K4ZnAs2 [R-3m, #166] by PET-OMat-S (machine-learned potential) → volume of the conventional unit cell (hexagonal axes, 21 atoms) 789.2 Å³
Zr5Sn3O [P63/mcm] by r²SCAN → volume of the conventional unit cell 355.9 Å³, number of atoms in the cell 18